## pyrochlore Y2V2O7
r2SCAN+U results
electric field gradient V_zz at Y: -13.9 ×10²¹ V/m²
(V_xx − V_yy)/V_zz at the Y site: 0.00
electric field gradient V_zz at V: -7.42 ×10²¹ V/m²
(V_xx − V_yy)/V_zz at the V site: 0.00
magnitude of e²qQ/h at the V site: 9.33 MHz
highest V NQR frequency: 2.00 MHz

## chromium jarosite (KCr3(SO4)2(OH)6)
r2SCAN+U results
electric field gradient V_zz at K: -1.89 ×10²¹ V/m²
(V_xx − V_yy)/V_zz at the K site: 0.00
magnitude of e²qQ/h at the K site: 2.76 MHz
highest K NQR frequency: 1.38 MHz
electric field gradient V_zz at Cr: 5.15 ×10²¹ V/m²
(V_xx − V_yy)/V_zz at the Cr site: 0.09

## tetragonal Pd4In3Ga (space group P4/mmm)
DFT (r2SCAN) results
electric field gradient V_zz at Ga: 0.79 ×10²¹ V/m²
(V_xx − V_yy)/V_zz at the Ga site: 0.00
magnitude of e²qQ/h at the Ga site: 3.25 MHz
highest Ga NQR frequency: 1.63 MHz

## hexagonal Y2IrSi3 (space group P6_3/mmc)
DFT (r2SCAN) results
electric field gradient V_zz at Si: -2.07 ×10²¹ V/m²

## rhombohedral RaMg(CO3)2 (space group R-3m)
DFT (r2SCAN) results
electric field gradient V_zz at Ra: 13.8 ×10²¹ V/m²
(V_xx − V_yy)/V_zz at the Ra site: 0.00
electric field gradient V_zz at Mg: 0.29 ×10²¹ V/m²
(V_xx − V_yy)/V_zz at the Mg site: 0.00
magnitude of e²qQ/h at the Mg site: 1.40 MHz
highest Mg NQR frequency: 0.420 MHz

## Ba6Y2Fe4O15 (space group P2/c)
r2SCAN+U results
electric field gradient V_zz at Y: -5.08 ×10²¹ V/m²
(V_xx − V_yy)/V_zz at the Y site: 0.56

## monoclinic Li2CoP4O12 (space group C2/c)
r2SCAN+U results
electric field gradient V_zz at Li: -0.175 ×10²¹ V/m²
(V_xx − V_yy)/V_zz at the Li site: 0.79
magnitude of e²qQ/h at the Li site: 0.170 MHz
highest Li NQR frequency: 0.093 MHz
electric field gradient V_zz at Co: 9.81 ×10²¹ V/m²
(V_xx − V_yy)/V_zz at the Co site: 0.31

## K3RuH7 (space group Fmm2)
DFT (r2SCAN) results
electric field gradient V_zz at Ru: -9.60 ×10²¹ V/m²
(V_xx − V_yy)/V_zz at the Ru site: 0.07
magnitude of e²qQ/h at the Ru site: 107 MHz
highest Ru NQR frequency: 32.0 MHz

## rhombohedral RbK(BF4)2 (space group R-3m)
DFT (r2SCAN) results
electric field gradient V_zz at Rb: 2.60 ×10²¹ V/m²
(V_xx − V_yy)/V_zz at the Rb site: 0.00
magnitude of e²qQ/h at the Rb site: 8.39 MHz
highest Rb NQR frequency: 4.19 MHz
electric field gradient V_zz at K: -2.15 ×10²¹ V/m²
(V_xx − V_yy)/V_zz at the K site: 0.00

## monoclinic Ca2Rh2Bi (space group C2/c)
DFT (r2SCAN) results
electric field gradient V_zz at Bi: -13.6 ×10²¹ V/m²
(V_xx − V_yy)/V_zz at the Bi site: 0.99
magnitude of e²qQ/h at the Bi site: 138 MHz
highest Bi NQR frequency: 21.1 MHz

## Ca3Pt3Zn (space group Cmcm)
DFT (r2SCAN) results
electric field gradient V_zz at Zn: 10.3 ×10²¹ V/m²
(V_xx − V_yy)/V_zz at the Zn site: 0.54
magnitude of e²qQ/h at the Zn site: 30.2 MHz
highest Zn NQR frequency: 8.63 MHz

## monoclinic SnSi2S6 (space group C2/c)
DFT (r2SCAN) results
electric field gradient V_zz at Sn: -4.38 ×10²¹ V/m²
(V_xx − V_yy)/V_zz at the Sn site: 0.23
electric field gradient V_zz at Si: 1.24 ×10²¹ V/m²
(V_xx − V_yy)/V_zz at the Si site: 0.97

## tetragonal TiFeAs (space group P4/nmm)
DFT (r2SCAN) results
electric field gradient V_zz at Ti: -2.72 ×10²¹ V/m²
(V_xx − V_yy)/V_zz at the Ti site: 0.00
magnitude of e²qQ/h at the Ti site: 16.3 MHz
highest Ti NQR frequency: 3.48 MHz
electric field gradient V_zz at Fe: 1.25 ×10²¹ V/m²
(V_xx − V_yy)/V_zz at the Fe site: 0.00

## orthorhombic C3H6Cl4N3O2P3 (space group Cmc2_1)
r2SCAN+rVV10 results
electric field gradient V_zz at O: 15.2 ×10²¹ V/m²
(V_xx − V_yy)/V_zz at the O site: 0.75
magnitude of e²qQ/h at the O site: 9.40 MHz
highest O NQR frequency: 2.59 MHz

## Pt2Ge (space group I4/mmm)
DFT (r2SCAN) results
electric field gradient V_zz at Ge: -2.63 ×10²¹ V/m²
(V_xx − V_yy)/V_zz at the Ge site: 0.00
magnitude of e²qQ/h at the Ge site: 12.4 MHz
highest Ge NQR frequency: 2.07 MHz

## trigonal Ca3Ni2Cu2Sb4 (space group P-3m1)
DFT (r2SCAN) results
electric field gradient V_zz at Ni: 2.49 ×10²¹ V/m²
(V_xx − V_yy)/V_zz at the Ni site: 0.00
magnitude of e²qQ/h at the Ni site: 9.76 MHz
highest Ni NQR frequency: 4.88 MHz
electric field gradient V_zz at Cu: 6.82 ×10²¹ V/m²
(V_xx − V_yy)/V_zz at the Cu site: 0.00

## tetragonal WPd6Ag (space group P4/mmm)
DFT (r2SCAN) results
electric field gradient V_zz at W: -1.22 ×10²¹ V/m²
(V_xx − V_yy)/V_zz at the W site: 0.00
electric field gradient V_zz at Ag: 2.72 ×10²¹ V/m²
(V_xx − V_yy)/V_zz at the Ag site: 0.00

## triclinic BaAu2Te2S6 (space group P-1)
r2SCAN+rVV10 results
electric field gradient V_zz at Ba: 7.94 ×10²¹ V/m²
(V_xx − V_yy)/V_zz at the Ba site: 0.97
magnitude of e²qQ/h at the Ba site: 45.3 MHz
highest Ba NQR frequency: 26.0 MHz
electric field gradient V_zz at Te: -30.8 ×10²¹ V/m²
(V_xx − V_yy)/V_zz at the Te site: 0.06

## rhombohedral BaCaPtAl (space group R3m)
r2SCAN+rVV10 results
electric field gradient V_zz at Ba: -10.5 ×10²¹ V/m²
(V_xx − V_yy)/V_zz at the Ba site: 0.00
magnitude of e²qQ/h at the Ba site: 60.1 MHz
highest Ba NQR frequency: 30.1 MHz
(V_xx − V_yy)/V_zz at the Ca site: 0.00

## orthorhombic VCrNi6 (space group Amm2)
DFT (r2SCAN) results
electric field gradient V_zz at V: -1.05 ×10²¹ V/m²
(V_xx − V_yy)/V_zz at the V site: 0.41
magnitude of e²qQ/h at the V site: 1.33 MHz
highest V NQR frequency: 0.279 MHz
electric field gradient V_zz at Cr: -0.50 ×10²¹ V/m²
(V_xx − V_yy)/V_zz at the Cr site: 0.91

## monoclinic Ba2MnCrO6 (space group C2/m)
r2SCAN+U results
electric field gradient V_zz at Ba: 8.74 ×10²¹ V/m²
(V_xx − V_yy)/V_zz at the Ba site: 0.27
magnitude of e²qQ/h at the Ba site: 49.9 MHz
highest Ba NQR frequency: 25.3 MHz
electric field gradient V_zz at Mn: -3.40 ×10²¹ V/m²
(V_xx − V_yy)/V_zz at the Mn site: 0.09

## Ag2Sn3Se4 (space group C2/m)
r2SCAN+rVV10 results
electric field gradient V_zz at Ag: 2.58 ×10²¹ V/m²
(V_xx − V_yy)/V_zz at the Ag site: 0.46

## La2Ni2Ge (space group Immm)
DFT (r2SCAN) results
electric field gradient V_zz at La: 9.67 ×10²¹ V/m²
(V_xx − V_yy)/V_zz at the La site: 0.03
magnitude of e²qQ/h at the La site: 48.2 MHz
highest La NQR frequency: 10.3 MHz
electric field gradient V_zz at Ni: 7.42 ×10²¹ V/m²
(V_xx − V_yy)/V_zz at the Ni site: 0.09

## orthorhombic Y2ScRhGa3Si2 (space group Amm2)
DFT (r2SCAN) results
electric field gradient V_zz at Y: 2.68 ×10²¹ V/m²
(V_xx − V_yy)/V_zz at the Y site: 0.41
electric field gradient V_zz at Sc: 1.23 ×10²¹ V/m²
(V_xx − V_yy)/V_zz at the Sc site: 0.29
magnitude of e²qQ/h at the Sc site: 6.56 MHz
highest Sc NQR frequency: 1.39 MHz